Computed values

r2SCAN meta-GGA predicts that Sc₂FePd (space group #123) has a spectral extent of optical hyperbolicity of 0.00 eV and an absorptive part ε2 of the interband dielectric function averaged from 800 to 2500 nm of 25.
r2SCAN meta-GGA predicts that Sc₄Ni₃Cu (space group #123) has a spectral extent of optical hyperbolicity of 0.00 eV and an absorptive part ε2 of the interband dielectric function averaged from 800 to 2500 nm of 18.
r2SCAN meta-GGA gives TaNb₂Zn (space group #99) a spectral extent of optical hyperbolicity of 0.00 eV and an absorptive part ε2 of the interband dielectric function averaged from 800 to 2500 nm of 43.
r2SCAN meta-GGA predicts that FeRh₅Pd₂ (space group #139) has a spectral extent of optical hyperbolicity of 0.00 eV and an absorptive part ε2 of the interband dielectric function averaged from 800 to 2500 nm of 90.
r2SCAN meta-GGA gives SrIr2Zn3 (space group Cmcm) a spectral extent of optical hyperbolicity of 0.00 eV and an absorptive part ε2 of the interband dielectric function averaged from 800 to 2500 nm of 34.
r2SCAN meta-GGA predicts that Zr8Si (space group I4/mmm) has a spectral extent of optical hyperbolicity of 0.00 eV and an absorptive part ε2 of the interband dielectric function averaged from 800 to 2500 nm of 59.
r2SCAN meta-GGA gives CrNiRuRh (space group #47) a spectral extent of optical hyperbolicity of 0.00 eV and an absorptive part ε2 of the interband dielectric function averaged from 800 to 2500 nm of 54.
r2SCAN meta-GGA predicts that Y₃PdGa₃ (space group #12) has a spectral extent of optical hyperbolicity of 0.00 eV and an absorptive part ε2 of the interband dielectric function averaged from 800 to 2500 nm of 36.
r2SCAN meta-GGA predicts that Nb₅Si₂As (space group #140) has a spectral extent of optical hyperbolicity of 0.00 eV and an absorptive part ε2 of the interband dielectric function averaged from 800 to 2500 nm of 41.
r2SCAN meta-GGA gives Ti₅Ta₂Nb (space group #42) a spectral extent of optical hyperbolicity of 0.00 eV and an absorptive part ε2 of the interband dielectric function averaged from 800 to 2500 nm of 49.
r2SCAN meta-GGA gives ScAu2Zn2Ga2 (space group R-3m) a spectral extent of optical hyperbolicity of 0.00 eV and an absorptive part ε2 of the interband dielectric function averaged from 800 to 2500 nm of 33.
r2SCAN+rVV10 gives Au₃Sn₂Bi₂ (space group #12) a spectral extent of optical hyperbolicity of 0.00 eV and an absorptive part ε2 of the interband dielectric function averaged from 800 to 2500 nm of 65.
r2SCAN meta-GGA predicts that Ba2Au5In3 (space group P-4m2) has a spectral extent of optical hyperbolicity of 0.00 eV and an absorptive part ε2 of the interband dielectric function averaged from 800 to 2500 nm of 33.
r2SCAN+rVV10 gives Sc3Se4 (space group R-3m) a spectral extent of optical hyperbolicity of 0.34 eV and an absorptive part ε2 of the interband dielectric function averaged from 800 to 2500 nm of 6.3.
r2SCAN meta-GGA predicts that Ti2NbNi (space group P4/mmm) has a spectral extent of optical hyperbolicity of 0.00 eV and an absorptive part ε2 of the interband dielectric function averaged from 800 to 2500 nm of 55.
r2SCAN meta-GGA predicts that Mg₂HfZr₂ (space group #139) has a spectral extent of optical hyperbolicity of 0.00 eV and an absorptive part ε2 of the interband dielectric function averaged from 800 to 2500 nm of 44.